ordered Zr0.5Hf0.5Ga2 [P6/mmm] by r2SCAN → cell volume V 104.7 Å³, number of atoms in the cell 6, volume per atom 17.45 Å³
AuSn2 [Pnnm] by r2SCAN → unit cell volume (6 atoms) 152.0 Å³
GeSeTe [P3m1] by rev-vdW-DF2 → unit cell volume 74.86 Å³, number of atoms in the cell 3, volume per atom 24.95 Å³
MgPd4Zn2Ga [P4/mmm] by optPBE-vdW → volume of the unit cell (8 atoms) 120.7 Å³
YAgSe2 [P2_12_12_1] by r2SCAN → cell volume V (Z = 4) 398.9 Å³, volume per atom 24.93 Å³
MgPbSe2 [R3m] by LDA → conventional cell volume (hexagonal axes, 12 atoms) 365.1 Å³, volume per atom 30.42 Å³
NaScS2 [R-3m] by r²SCAN+rVV10 → unit cell volume (hexagonal axes, Z = 3) 238.0 Å³
Y2PtTe [R-3m] by r²SCAN+rVV10 → cell volume (hexagonal axes) 320.8 Å³, number of formula units Z 3
CoNiCu4 [Cm] by MACE-MPA-0 (machine-learned potential) → cell volume 139.4 Å³, number of formula units Z 2
strontium lanthanum gallate (SrLaGaO4) [I4mm] by PBEsol → conventional cell volume 183.8 Å³, number of atoms in the cell 14
AgSc2O2(PO4) [P-1] by r²SCAN+rVV10 → unit cell volume (40 atoms) 473.6 Å³
Li2SrCu2P2 [P63/mmc] by HSE06 → conventional cell volume (Z = 2) 231.8 Å³
stannic selenide (SnSe2) [Pa-3] by rVV10 → cell volume V (Z = 4) 365.8 Å³
YC6 [R-3m] by HSEsol → unit cell volume (hexagonal axes) 208.6 Å³, number of atoms in the cell 21
KNa2GaH6 [Fm-3m] by SG4 → conventional cell volume (Z = 4) 568.5 Å³
Cd3PbSSeTe2 [Fmmm] by PET-OMAD-S (machine-learned potential) → cell volume V (64 atoms) 1637 Å³
BiAsO3 [P21/c] by r²SCAN+D4 → cell volume (Z = 4) 300.4 Å³, volume per atom 15.02 Å³
gamma-magnesium dihydride [Pbcn] by LDA → unit cell volume (Z = 4) 113.6 Å³
Zr2NbIn [P4/mmm] by r²SCAN+rVV10 → cell volume (Z = 1) 83.32 Å³, volume per atom 20.83 Å³
alpha-PbO2-type germanium(IV) oxide [Pbcn] by PBEsol → unit cell volume 110.8 Å³, number of atoms in the cell 12
Y3LuGa4 [Cm] by SG4 → cell volume (16 atoms) 365.6 Å³, volume per atom 22.85 Å³
Ta5Nb2 [R-3m] by r²SCAN+D3(BJ)-ATM → unit cell volume (hexagonal axes) 375.4 Å³, number of formula units Z 3
double perovskite Cs2AgInF6 [Fm-3m] by SevenNet-0+D3(BJ) (machine-learned potential) → conventional cell volume (Z = 4) 765.9 Å³
AlSi2As [I-42d] by r2SCAN → volume of the conventional unit cell (Z = 4) 356.2 Å³
dithallium triselenide (Tl2Se3) [Cc] by r2SCAN → cell volume V (Z = 4) 595.6 Å³, volume per atom 29.78 Å³
Na2CaMgAs2 [P-4m2] by HISS → unit cell volume (6 atoms) 157.8 Å³
In4NPAs2 [R3m] by GFN1-xTB (tight binding) → unit cell volume (hexagonal axes) 587.1 Å³, number of atoms in the cell 24, volume per atom 24.46 Å³
calcium molybdenum oxide (CaMoO4) [I4_1/a] by r2SCAN → unit cell volume (24 atoms) 310.8 Å³
HfTaMo2O8 [C2/m] by PET-OMat-S (machine-learned potential) → unit cell volume 297.4 Å³, number of formula units Z 2
Na2MnIr2S6 [C2/m] by r2SCAN → unit cell volume (22 atoms) 423.5 Å³
ordered Mg3Si0.5Ge1.5 [Immm] by PBEsol → unit cell volume (40 atoms) 782.4 Å³
CdMg3ZnSTe4 [Cm] by MACE-MPA-0 (machine-learned potential) → unit-cell volume 633.2 Å³, number of formula units Z 2, volume per atom 31.66 Å³